Simulation summary

At the PBEsol level, PtAu3 in P4/mmm, no. 123 shows a cell volume of 65.87 Å³ and a number of formula units Z of 1.
According to r2SCAN, MoBe12 in I4/mmm, no. 139 has a cell volume of 218.1 Å³ and a number of atoms in the cell of 26.
At the PET-OMat-S (machine-learned potential) level, Ru4Co in R-3m shows a cell volume (hexagonal axes, Z = 3) of 199.7 Å³.
According to r2SCAN, HfTi2Se6 in C2/m, no. 12 has a cell volume (18 atoms) of 436.7 Å³ and a volume per atom of 24.26 Å³.
At the PBEsol level, La6AuIn2 in P-62m, no. 189 shows a cell volume of 272.0 Å³ and a number of atoms in the cell of 9.
At the r2SCAN level, scandium monosulfide (ScS) in P63/mmc, no. 194 shows a cell volume (4 atoms) of 72.12 Å³.
According to r2SCAN, NaCaGd2Y3O5Br2Cl4 in Cm, no. 8 has a cell volume of 792.0 Å³, a number of atoms in the cell of 36 and a volume per atom of 22.00 Å³.
At the r2SCAN level, HfZrTi2Ni4Ge4 in Pm shows a cell volume of 188.5 Å³ and a number of formula units Z of 1.
At the PBE+D3(BJ) level, rock-salt silicon carbide shows a cell volume (8 atoms) of 65.29 Å³.
According to PET-MAD-S 1.6 (machine-learned potential), Tl2ZnF4 in I4/mmm, no. 139 has a cell volume of 233.9 Å³, a number of formula units Z of 2 and a volume per atom of 16.71 Å³.
According to r2SCAN+D3(BJ), MgGeP2 in I-42d has a cell volume of 347.7 Å³ and a number of formula units Z of 4.
At the PBEsol level, Cr2AlNbTe6 in R3 shows a cell volume (hexagonal axes) of 711.3 Å³, a number of atoms in the cell of 30 and a volume per atom of 23.71 Å³.
According to HSE06, Ba12Sr4Ca7BeMo8O48 in Cm, no. 8 has a cell volume (160 atoms) of 2304 Å³.
At the PBEsol level, Ni8AgSn3 in P-6m2 shows a cell volume of 159.0 Å³ and a number of formula units Z of 1.
At the r2SCAN level, ScPtCuAu in I-4m2, no. 119 shows a cell volume of 126.1 Å³ and a number of formula units Z of 2.
At the r2SCAN level, Pd13Tl2 in Fmmm, no. 69 shows a cell volume of 952.8 Å³ and a number of atoms in the cell of 60.
At the r2SCAN+D3(BJ) level, Pt5Pd in Cmmm shows a cell volume (Z = 2) of 179.9 Å³ and a volume per atom of 14.99 Å³.
At the optB88-vdW level, LaCuAl3 in I4mm, no. 107 shows a cell volume (Z = 2) of 200.5 Å³.
At the HSE06 level, Mo4SnPN2 in P-6m2 shows a cell volume of 109.7 Å³, a number of formula units Z of 1 and a volume per atom of 13.71 Å³.
According to PBEsol, Ta4CrMn in Amm2 has a cell volume (12 atoms) of 184.0 Å³.
According to PET-MAD-S 1.6 (machine-learned potential), InAl3P3As in P3m1 has a cell volume of 179.1 Å³ and a number of formula units Z of 1.
At the revPBE level, rock-salt zirconium carbide in Fm-3m, no. 225 shows a cell volume (Z = 4) of 105.4 Å³.
According to rMS-RPBEl, MgZn3Se2STe in Pm has a cell volume of 198.5 Å³, a number of formula units Z of 1 and a volume per atom of 24.82 Å³.
According to r2SCAN, Nb4VW5 in P4/mmm, no. 123 has a cell volume (10 atoms) of 163.5 Å³.